We ran HSE06+SOC on holes in Sn2P2S6 [Pc] and found that its maximum power factor divided by relaxation time at room temperature is 16 ×10¹⁰ W/(m K² s), its maximum power factor divided by relaxation time at 600 K is 29 ×10¹⁰ W/(m K² s) and its maximum power factor divided by relaxation time at 900 K is 33 ×10¹⁰ W/(m K² s).